{"compound": "cubic CaFe4Sb12", "space_group": "Im-3", "method": "BLYP", "conventional cell volume (Z = 2) [Å³]": 839.5, "volume per atom [Å³]": 24.69}
{"compound": "Rb2Cr3S4", "space_group": "Cm", "method": "r²SCAN+rVV10", "conventional cell volume (Z = 2) [Å³]": 441.0}
{"compound": "tetragonal Ba2Ag3Se2S2", "space_group": "I4/mmm", "method": "r2SCAN", "conventional cell volume [Å³]": 453.6, "number of formula units Z": 2, "volume per atom [Å³]": 25.20}
{"compound": "cubic Ca2ScNbO6", "space_group": "Fm-3m", "method": "LAK", "conventional cell volume (Z = 4) [Å³]": 532.7}
{"compound": "cubic CaIn2O4", "space_group": "Fd-3m", "method": "r²SCAN+D3(BJ)", "conventional cell volume [Å³]": 792.3, "number of atoms in the cell": 56}
{"compound": "columbite-type NiNb2O6", "method": "PBEsol", "conventional cell volume (Z = 4) [Å³]": 393.1}
{"compound": "orthorhombic Y9ZnGa2", "space_group": "Cmmm", "method": "HSE06", "conventional cell volume [Å³]": 687.2, "number of formula units Z": 2, "volume per atom [Å³]": 28.63}
{"compound": "orthorhombic B5N3PAs", "space_group": "Imm2", "method": "r2SCAN", "conventional cell volume [Å³]": 166.8, "number of atoms in the cell": 20, "volume per atom [Å³]": 8.339}